Calculated properties

We ran r2SCAN meta-GGA on Mg4TiN4 (space group P-1) (at 300 K) and found that its wavenumber below which vibrational modes carry 50% of the heat current is 104 1/cm and its wavenumber below which vibrational modes carry 90% of the heat current is 242 1/cm.

When MoTe2 monolayer contacted by Sn (101) is calculated with r²SCAN+rVV10, the ideal work of separation (unrelaxed) is 0.410 J m-2, the interfacial spacing is 3.30 Å, the contact work function is 4.17 eV and the vacuum-level shift ΔE_vac upon sheet adsorption is 0.0513 eV.

We ran r2SCAN meta-GGA on CaPd6Ga4 (space group P-6m2) and found that its Im ε_inter at ħω = 3 eV is 11 and its Im ε_inter at ħω = 5 eV is 5.7.

When BaCePt2As2 (space group P-3m1) is calculated with r2SCAN meta-GGA, the barium 5p occupation number per atom is 6.0, the barycentre of the filled part of the Ba 5p band referenced to the Fermi energy is -13.42 eV, the cerium 5d occupation number per atom is 2.0 and the barycentre of the filled part of the Ce 5d band referenced to the Fermi energy is -3.01 eV.

We ran r2SCAN meta-GGA on Y12Fe2In3 (space group I4/mmm) and found that its bulk modulus B0 is 50 GPa.

When Bi substituting for Sn (site 1 of 3) in Ir5Sn7 (space group I4mm) (1 in 21) is calculated with mBEEF (remark: doubtful: it includes the strain energy of another functional's geometry), the energy of substitution is 0.69 eV.

We ran r²SCAN+U shifted to the HSE06 gap on BaFe2Nb2(PO4)6 (space group R3) and found that its absorption threshold for vertical transitions at α = 1 μm⁻¹ is 4.20 eV, its calculated offset of the absorption onset above the band gap is 0.03 eV, its absorption threshold for vertical transitions at α = 10 μm⁻¹ is 4.42 eV, its direct absorption coefficient at 589 nm is 0.00 per μm and its ideal solar cell efficiency for a 0.5 μm thick absorber with direct absorption only is 0.0 %.

When Mn2V3Te8 (space group C2/m) is calculated with r²SCAN+rVV10, the shortest Mn–Te bond length is 2.72 Å and the shortest V–Te bond length is 2.72 Å.

We ran r²SCAN+rVV10 with HSE06 band edges on monolayer WS2 stacked on monolayer HfNI (remark: this method failed a lab check: barrier for holes) and found that its valence band step from WS2 to HfNI is 0.615 eV.

We ran r2SCAN meta-GGA on Ni4Zn5Ga (space group C2/m) and found that its shortest Ni–Ga bond length is 2.39 Å and its shortest Ni–Zn bond length is 2.43 Å.

We ran r2SCAN meta-GGA on the Ca 2p photoelectron line of Ca2SnO4 (space group Pbam) (reference: calcium, in space group 225) and found that its binding energy below the valence band edge is 343.44 eV, its binding energy shift ΔEB is -2.76 eV, its initial-state shift is -5.32 eV and its final-state contribution to the core-level shift is 2.56 eV.

When the (100) surface of RhGa3 (space group P42/mnm) (12.9 Å film) is calculated with PET-MAD-S 1.6 (machine-learned potential), the γ_surf is 1.45 J m-2.